With r²SCAN, we obtain for Heusler LiNi2Ge an unscreened plasma frequency of 6.5 eV, a r.m.s. band velocity at the Fermi level of 0.55 ×10⁶ m/s, a spin-summed density of states at the Fermi energy of 0.59 per eV per atom, a λ_ep of 0.36, an electron–phonon transport coupling constant λ_tr of 0.39 and a phonon energy ħω where cumulative λ_tr(ω) reaches λ_tr/2 of 16 meV.
Calculations on NdPtAl (No. 62) with r²SCAN yield an a-axis plasma energy of 3.4 eV, an ω_p (E ∥ b) of 3.7 eV and a c-axis plasma frequency of 2.6 eV.
With r²SCAN, we obtain for PdPtAuIn (Pmmm) an unscreened plasma frequency of 3.8 eV, a r.m.s. band velocity at the Fermi level of 0.79 ×10⁶ m/s, an ω_log of 10 meV, a coupling-weighted RMS phonon energy of 12 meV, an Eliashberg function moment 2∫ω α²F(ω) dω of 20 meV² and a phonon energy at which the cumulative electron-phonon coupling λ(ω) reaches half its total of 11 meV.
Calculations on Ti8ON7 (No. 225) with r²SCAN yield an unscreened plasma frequency of 4.6 eV, a r.m.s. band velocity at the Fermi level of 0.45 ×10⁶ m/s, an ω_log of 34 meV, a coupling-weighted RMS phonon energy of 42 meV, an Eliashberg function moment 2∫ω α²F(ω) dω of 1100 meV² and a phonon energy at which the cumulative electron-phonon coupling λ(ω) reaches half its total of 31 meV.